We ran r2SCAN on tetragonal AgPdSc$_{2}$ (P4/mmm, No. 123) and found that its E_above_hull is 3 meV/atom, its E$_{coh}$ is 4.34 eV per atom, its total density of states (TDOS) at E$_{F}$ is 0.71 per eV per atom, its Sommerfeld parameter γ from the bare DOS at E$_{F}$ is 6.68 mJ/(mol K²) and its crystal density is 6.69 g/cc.

When hexagonal MoVN$_{2}$ (P6$_{3}$/mmc, No. 194) is calculated with r2SCAN, the E_above_hull is 38 meV/atom, the E$_{coh}$ is 5.88 eV per atom, the total density of states (TDOS) at E$_{F}$ is 0.36 per eV per atom, the Sommerfeld parameter γ from the bare DOS at E$_{F}$ is 3.36 mJ/(mol K²) and the crystal density is 7.64 g/cc.

We ran r2SCAN on hexagonal GaCu$_{3}$Mg$_{2}$ (P6$_{3}$/mmc, No. 194) and found that its E_above_hull is 0.0 meV/atom, its E$_{coh}$ is 3.23 eV per atom, its total density of states (TDOS) at E$_{F}$ is 0.25 per eV per atom, its Sommerfeld parameter γ from the bare DOS at E$_{F}$ is 3.54 mJ/(mol K²) and its crystal density is 5.90 g/cc.

We ran r2SCAN on HfZr2Ni4P4 (Pm) and found that its E_above_hull is 97 meV/atom, its E$_{coh}$ is 5.58 eV per atom, its total density of states (TDOS) at E$_{F}$ is 0.22 per eV per atom, its Sommerfeld parameter γ from the bare DOS at E$_{F}$ is 5.6 mJ/(mol K²), its crystal density is 7.43 g/cc and its formation enthalpy with spin-orbit coupling is -1.046 eV per atom.

We ran r2SCAN on Ba3Pd3Au2 (Cmcm) and found that its E_above_hull is 68 meV/atom, its E$_{coh}$ is 3.80 eV per atom, its total density of states (TDOS) at E$_{F}$ is 0.43 per eV per atom, its Sommerfeld parameter γ from the bare DOS at E$_{F}$ is 8.08 mJ/(mol K²), its crystal density is 8.20 g/cc and its formation enthalpy with spin-orbit coupling is -0.642 eV per atom.

When triclinic Hg$_{6}$As$_{2}$BrCl$_{2}$ (P-1, No. 2) is calculated with r2SCAN+rVV10, the E_above_hull is 92 meV/atom, the E$_{coh}$ is 1.62 eV per atom, the total density of states (TDOS) at E$_{F}$ is 0.07 per eV per atom, the Sommerfeld parameter γ from the bare DOS at E$_{F}$ is 1.8 mJ/(mol K²), the crystal density is 8.26 g/cc and the formation enthalpy with spin-orbit coupling is -0.278 eV per atom.

When RuPd7Pt4 (P-3m1) is calculated with r2SCAN, the E_above_hull is 35 meV/atom, the E$_{coh}$ is 4.81 eV per atom, the total density of states (TDOS) at E$_{F}$ is 1.45 per eV per atom, the Sommerfeld parameter γ from the bare DOS at E$_{F}$ is 41.2 mJ/(mol K²), the crystal density is 15.11 g/cc and the formation enthalpy with spin-orbit coupling is 0.004 eV per atom.

When cubic MnCu$_{3}$NaSe$_{4}$ (P-43m, No. 215) is calculated with r2SCAN, the E_above_hull is 75 meV/atom, the E$_{coh}$ is 3.40 eV per atom, the total density of states (TDOS) at E$_{F}$ is 0.32 per eV per atom, the Sommerfeld parameter γ from the bare DOS at E$_{F}$ is 6.75 mJ/(mol K²) and the crystal density is 4.89 g/cc.

We ran r2SCAN on cubic In$_{2}$Pd$_{6}$Sr$_{3}$ (Im-3m, No. 229) and found that its E_above_hull is 29 meV/atom, its E$_{coh}$ is 3.83 eV per atom, its total density of states (TDOS) at E$_{F}$ is 0.42 per eV per atom, its Sommerfeld parameter γ from the bare DOS at E$_{F}$ is 10.9 mJ/(mol K²) and its crystal density is 7.58 g/cc.

When orthorhombic Nb$_{2}$TaTi$_{6}$ (Ibam, No. 72) is calculated with r2SCAN, the E_above_hull is 67 meV/atom, the E$_{coh}$ is 5.37 eV per atom, the total density of states (TDOS) at E$_{F}$ is 0.99 per eV per atom, the Sommerfeld parameter γ from the bare DOS at E$_{F}$ is 20.88 mJ/(mol K²), the crystal density is 6.82 g/cc and the formation enthalpy with spin-orbit coupling is 0.064 eV per atom.

When hexagonal FeTi$_{6}$Sb$_{2}$ (P-62m, No. 189) is calculated with r2SCAN, the E_above_hull is 42 meV/atom, the E$_{coh}$ is 4.60 eV per atom, the total density of states (TDOS) at E$_{F}$ is 0.84 per eV per atom, the Sommerfeld parameter γ from the bare DOS at E$_{F}$ is 17.91 mJ/(mol K²), the crystal density is 6.22 g/cc and the formation enthalpy with spin-orbit coupling is -0.389 eV per atom.

When tetragonal CoMoHf$_{2}$ (P4/mmm, No. 123) is calculated with r2SCAN, the E_above_hull is 123 meV/atom, the E$_{coh}$ is 5.92 eV per atom, the total density of states (TDOS) at E$_{F}$ is 0.76 per eV per atom, the Sommerfeld parameter γ from the bare DOS at E$_{F}$ is 7.12 mJ/(mol K²), the crystal density is 12.56 g/cc and the formation enthalpy with spin-orbit coupling is -0.158 eV per atom.

When tetragonal ZnCu$_{3}$Y$_{2}$Ge$_{4}$ (P-4m2, No. 115) is calculated with r2SCAN, the E_above_hull is 35 meV/atom, the E$_{coh}$ is 4.19 eV per atom, the total density of states (TDOS) at E$_{F}$ is 0.22 per eV per atom, the Sommerfeld parameter γ from the bare DOS at E$_{F}$ is 5.3 mJ/(mol K²) and the crystal density is 7.04 g/cc.

We ran r2SCAN+rVV10 on monoclinic PdAgTe$_{4}$ (C2/m, No. 12) and found that its E_above_hull is 28 meV/atom, its E$_{coh}$ is 3.11 eV per atom, its total density of states (TDOS) at E$_{F}$ is 0.41 per eV per atom, its Sommerfeld parameter γ from the bare DOS at E$_{F}$ is 5.82 mJ/(mol K²), its crystal density is 7.80 g/cc and its formation enthalpy with spin-orbit coupling is -0.165 eV per atom.

We ran r2SCAN+U on monoclinic Cr$_{2}$ScAgO$_{7}$ (C2, No. 5) and found that its E_above_hull is 79 meV/atom, its total density of states (TDOS) at E$_{F}$ is 0.04 per eV per atom, its Sommerfeld parameter γ from the bare DOS at E$_{F}$ is 1.1 mJ/(mol K²) and its crystal density is 4.14 g/cc.

When rhombohedral Y$_{8}$P$_{3}$OS$_{4}$ (R-3m, No. 166) is calculated with r2SCAN, the E_above_hull is 94 meV/atom, the E$_{coh}$ is 5.82 eV per atom, the total density of states (TDOS) at E$_{F}$ is 0.33 per eV per atom, the Sommerfeld parameter γ from the bare DOS at E$_{F}$ is 12.3 mJ/(mol K²) and the crystal density is 4.70 g/cc.

We ran r2SCAN on tetragonal AlPd$_{14}$Mg (P4/mmm, No. 123) and found that its E_above_hull is 16 meV/atom, its E$_{coh}$ is 4.21 eV per atom, its total density of states (TDOS) at E$_{F}$ is 1.11 per eV per atom, its Sommerfeld parameter γ from the bare DOS at E$_{F}$ is 42.1 mJ/(mol K²) and its crystal density is 10.77 g/cc.

When Ca2Hg (Pnma) is calculated with r2SCAN, the E_above_hull is 0.0 meV/atom, the E$_{coh}$ is 1.99 eV per atom, the total density of states (TDOS) at E$_{F}$ is 0.81 per eV per atom, the Sommerfeld parameter γ from the bare DOS at E$_{F}$ is 5.70 mJ/(mol K²), the crystal density is 4.98 g/cc and the formation enthalpy with spin-orbit coupling is -0.503 eV per atom. As measured, it has a formation enthalpy of -0.415 eV/atom (298 K, Knudsen effusion mass spectrometry).

When monoclinic PaCr$_{2}$Tl$_{3}$S$_{6}$ (C2/m, No. 12) is calculated with r2SCAN, the E_above_hull is 26 meV/atom, the E$_{coh}$ is 4.15 eV per atom, the total density of states (TDOS) at E$_{F}$ is 0.36 per eV per atom, the Sommerfeld parameter γ from the bare DOS at E$_{F}$ is 10.2 mJ/(mol K²), the crystal density is 6.72 g/cc and the formation enthalpy with spin-orbit coupling is -1.027 eV per atom.

We ran r2SCAN on HfZrSb (P4/nmm) and found that its E_above_hull is 15 meV/atom, its E$_{coh}$ is 5.50 eV per atom, its total density of states (TDOS) at E$_{F}$ is 0.64 per eV per atom, its Sommerfeld parameter γ from the bare DOS at E$_{F}$ is 4.53 mJ/(mol K²), its crystal density is 9.72 g/cc and its formation enthalpy with spin-orbit coupling is -0.633 eV per atom.

When tetragonal IrFeRbAs$_{2}$ (I-4m2, No. 119) is calculated with r2SCAN, the E_above_hull is 41 meV/atom, the E$_{coh}$ is 4.09 eV per atom, the total density of states (TDOS) at E$_{F}$ is 0.12 per eV per atom, the Sommerfeld parameter γ from the bare DOS at E$_{F}$ is 1.40 mJ/(mol K²), the crystal density is 7.15 g/cc and the formation enthalpy with spin-orbit coupling is -0.422 eV per atom.

We ran r2SCAN on trigonal Al$_{2}$CrV$_{3}$C$_{2}$ (P3m1, No. 156) and found that its E_above_hull is 53 meV/atom, its E$_{coh}$ is 5.46 eV per atom, its total density of states (TDOS) at E$_{F}$ is 0.54 per eV per atom, its Sommerfeld parameter γ from the bare DOS at E$_{F}$ is 10.16 mJ/(mol K²) and its crystal density is 5.00 g/cc.

We ran r2SCAN on rhombohedral RuEu$_{6}$O$_{12}$ (R-3, No. 148) and found that its E_above_hull is 0.0 meV/atom, its E$_{coh}$ is 5.56 eV per atom, its total density of states (TDOS) at E$_{F}$ is 0.56 per eV per atom, its Sommerfeld parameter γ from the bare DOS at E$_{F}$ is 24.9 mJ/(mol K²) and its crystal density is 7.49 g/cc.

We ran r2SCAN+rVV10 on InSnSe3 (P-1) and found that its E_above_hull is 65 meV/atom, its E$_{coh}$ is 3.34 eV per atom, its total density of states (TDOS) at E$_{F}$ is 0.24 per eV per atom, its Sommerfeld parameter γ from the bare DOS at E$_{F}$ is 2.85 mJ/(mol K²), its crystal density is 5.68 g/cc and its formation enthalpy with spin-orbit coupling is -0.498 eV per atom.